First-principles data

LDA run on O3-NaCoO₂ in R3̄m, #166 finished: cell volume V (hexagonal axes, Z = 3) = 106.7 Å³
HSE06 run on Zr₃Sn in P6₃/mmc, #194 finished: cell volume V (Z = 2) = 177.3 Å³
r²SCAN run on Fe5CoNi4 in P4/m finished: cell volume V (Z = 1) = 112.6 Å³
r²SCAN run on Ag₂NiO₂ in C2/m, #12 finished: cell volume V = 119.4 Å³, number of formula units Z = 2, volume per atom = 11.94 Å³
r²SCAN run on ordered Na₀.₇₅Li₀.₂₅DyPd₆O₈ in Imm2, #44 finished: cell volume V (128 atoms) = 1523 Å³
PET-MAD (a learned potential that was trained on r2SCAN), at its own relaxed structure and not DFT's run on rock-salt TaC in Fm3̄m, #225 finished: cell volume V = 88.88 Å³, number of atoms in the cell = 8
r²SCAN run on Hf₂TaCo in P4/mmm, #123 finished: cell volume V = 71.88 Å³, number of atoms in the cell = 4
PET-MAD (a learned potential that was trained on r2SCAN), at its own relaxed structure and not DFT's run on B2 RuAl in Pm3̄m, #221 finished: cell volume V = 26.48 Å³, number of formula units Z = 1, volume per atom = 13.24 Å³